First-principles data

Ca2Si3S [R-3m]
functional: DFT (r2SCAN)
net magnetization: 0.0 μ_B/atom

U₂LiRbSe₄ [Cmcm, no. 63]
functional: r²SCAN+rVV10
net magnetization: 0.8 μ_B/atom